First-principles data

When VCo3Ni3 in P63/m is calculated with SevenNet-l3i5 (machine-learned potential), the volume of the unit cell is 151.4 Å³ and the number of formula units Z is 2.